Simulation summary

Compound; Space group; Theory; Splitting of the top two valence bands [eV]
K2Os(NO)(NO2)2Cl3; P21/m; r2SCAN meta-GGA; 0.00
monoclinic C16H10N4; C2, no. 5; r²SCAN+rVV10; 0.05
orthorhombic CsTb2Ag3Te5; Cmcm, no. 63; r²SCAN+rVV10; 0.08
tetragonal NaCuSe; P4/nmm, no. 129; r2SCAN meta-GGA; 0.00
monoclinic RbTaO3; -; r2SCAN meta-GGA; 0.10
trigonal ordered TlYTe1.5Se0.5; P3m1, no. 156; r²SCAN+rVV10; 0.54
tetragonal Cs2CdSnO4; I-4, no. 82; r2SCAN meta-GGA; 0.13
triclinic C13H10F2N2O3; P-1, no. 2; r²SCAN+rVV10; 0.00